crystal  symmetry  theory  result
AlB5N6  P-6m2  PBE+D3(BJ)  conventional cell volume (Z = 1) 118.1 Å³
tetragonal WSi2  I4/mmm  revPBE  conventional cell volume (6 atoms) 82.80 Å³; volume per atom 13.80 Å³
Al4BAs3Sb2  Cm  DFT (PBEsol)  conventional cell volume 459.5 Å³; number of formula units Z 2; volume per atom 22.97 Å³
BiIn2S4  Imma  r2SCAN+rVV10  conventional cell volume 717.1 Å³; number of atoms in the cell 28
CrCo5Al4  P4/mmm  DFT (PBEsol)  conventional cell volume 112.5 Å³; number of formula units Z 1
Au2Cu  I4/mmm  SCAN  conventional cell volume (Z = 2) 91.02 Å³
Mn2BiAs  P-6m2  DFT (PBEsol)  conventional cell volume 72.53 Å³; number of atoms in the cell 4
Zn5S2SeTe2  Imm2  Stillinger-Weber (force field)  conventional cell volume 477.8 Å³; number of formula units Z 2
BaCu2O2  I41/amd  r2SCAN meta-GGA  conventional cell volume (Z = 4) 329.6 Å³; volume per atom 16.48 Å³
half-Heusler ScRhTe  -  PET-OMAD-S (machine-learned potential)  conventional cell volume 242.5 Å³; number of formula units Z 4; volume per atom 20.21 Å³
BaSr2MoSe6  P1  r2SCAN meta-GGA  conventional cell volume 1162 Å³; number of atoms in the cell 40
HfWO5  Pm  MACE-MPA-0 (machine-learned potential)  conventional cell volume (Z = 1) 102.5 Å³